Simulation summary

According to r2SCAN, Au8Zn5Ga (I-4) has an average Bader volume of Au of 20.8 Å³, an average Bader volume of Zn of 11.8 Å³ and an average Bader volume of Ga of 13.5 Å³.

According to r2SCAN, RbZn₄SbO₇ (P6₃mc, hexagonal) has an average Bader volume of Rb of 21.9 Å³, an average Bader volume of Zn of 10.2 Å³, an average Bader volume of Sb of 9.2 Å³ and an average Bader volume of O of 13.1 Å³.

At the r2SCAN level, Mg5Au4Zn2 (C2/m) shows an average Bader volume of Mg of 6.2 Å³, an average Bader volume of Au of 31.2 Å³ and an average Bader volume of Zn of 17.9 Å³.

According to r2SCAN+rVV10, C₁₆H₁₆ (P2₁/c, monoclinic) has an average Bader volume of C of 9.4 Å³ and an average Bader volume of H of 6.8 Å³.

At the r2SCAN+rVV10 level, Tl₃Bi₂PuSe₆ (C2/m, monoclinic) shows an average Bader volume of Tl of 30.7 Å³, an average Bader volume of Bi of 23.9 Å³, an average Bader volume of Pu of 22.0 Å³ and an average Bader volume of Se of 32.4 Å³.

According to r2SCAN, Sc₃Zr₂In₃ (Immm, orthorhombic) has an average Bader volume of Sc of 13.8 Å³, an average Bader volume of Zr of 22.3 Å³ and an average Bader volume of In of 31.5 Å³.

At the r2SCAN level, Mn₂CoZnN (P4/mmm, tetragonal) shows an average Bader volume of Mn of 11.1 Å³, an average Bader volume of Co of 11.9 Å³, an average Bader volume of Zn of 15.3 Å³ and an average Bader volume of N of 8.9 Å³.

According to r2SCAN, BaC₈ (P6/mmm, hexagonal) has an average Bader volume of Ba of 36.1 Å³ and an average Bader volume of C of 9.6 Å³.

According to r2SCAN+rVV10, Y6Ge2BiSe3 (C2/m) has an average Bader volume of Y of 16.3 Å³, an average Bader volume of Ge of 35.0 Å³, an average Bader volume of Bi of 40.0 Å³ and an average Bader volume of Se of 33.6 Å³.

According to r2SCAN+rVV10, Ba2In3PaTe6 (C2/m) has an average Bader volume of Ba of 29.5 Å³, an average Bader volume of In of 32.0 Å³, an average Bader volume of Pa of 22.8 Å³ and an average Bader volume of Te of 46.6 Å³.

At the r2SCAN level, Ca₄Cu₃Zn₂As₅ (P6₃/mmc, hexagonal) shows an average Bader volume of Ca of 13.7 Å³, an average Bader volume of Cu of 17.1 Å³, an average Bader volume of Zn of 15.2 Å³ and an average Bader volume of As of 29.2 Å³.

At the r2SCAN+U level, TlPuO₄ (P2₁/c, monoclinic) shows an average Bader volume of Tl of 28.3 Å³, an average Bader volume of Pu of 13.6 Å³ and an average Bader volume of O of 14.7 Å³.

According to r2SCAN, Bi₃O₃S (R3̄, rhombohedral) has an average Bader volume of Bi of 23.9 Å³, an average Bader volume of O of 13.9 Å³ and an average Bader volume of S of 27.7 Å³.

According to r2SCAN, Ce₂NpTaN₆ (P2₁/c, monoclinic) has an average Bader volume of Ce of 16.8 Å³, an average Bader volume of Np of 14.1 Å³, an average Bader volume of Ta of 9.8 Å³ and an average Bader volume of N of 12.9 Å³.

At the r2SCAN level, Y₃TaPt₁₂ (P4/mmm, tetragonal) shows an average Bader volume of Y of 12.2 Å³, an average Bader volume of Ta of 11.7 Å³ and an average Bader volume of Pt of 18.4 Å³.

At the r2SCAN level, barium metastannate (R3̄m, rhombohedral) shows an average Bader volume of Ba of 24.0 Å³, an average Bader volume of Sn of 9.6 Å³ and an average Bader volume of O of 14.5 Å³.

At the r2SCAN level, Cs3ReO5 (Cmcm) shows an average Bader volume of Cs of 33.9 Å³, an average Bader volume of Re of 10.2 Å³ and an average Bader volume of O of 16.6 Å³.

At the r2SCAN level, Sb₃O₇ (Imma, orthorhombic) shows an average Bader volume of Sb of 10.4 Å³ and an average Bader volume of O of 14.5 Å³.

At the r2SCAN level, WNi₄Pt₄ (I4/mmm, tetragonal) shows an average Bader volume of W of 12.4 Å³, an average Bader volume of Ni of 10.9 Å³ and an average Bader volume of Pt of 16.1 Å³.

At the r2SCAN level, TiCoP (Pnma, orthorhombic) shows an average Bader volume of Ti of 9.2 Å³, an average Bader volume of Co of 11.1 Å³ and an average Bader volume of P of 15.6 Å³.

According to r2SCAN+U+rVV10, KTlFe2I8 (C2/m) has an average Bader volume of K of 22.6 Å³, an average Bader volume of Tl of 33.8 Å³, an average Bader volume of Fe of 14.3 Å³ and an average Bader volume of I of 51.4 Å³.

According to r2SCAN, Ti₈RhPd₃ (P4/mmm, tetragonal) has an average Bader volume of Rh of 21.4 Å³ and an average Bader volume of Pd of 21.4 Å³.

According to r2SCAN+rVV10, Cr₂PaSe₆ (C2/m, monoclinic) has an average Bader volume of Cr of 10.9 Å³, an average Bader volume of Pa of 19.5 Å³ and an average Bader volume of Se of 29.4 Å³.

At the r2SCAN level, Ca2MgGa3 (Cm) shows an average Bader volume of Ca of 15.2 Å³, an average Bader volume of Mg of 9.3 Å³ and an average Bader volume of Ga of 31.8 Å³.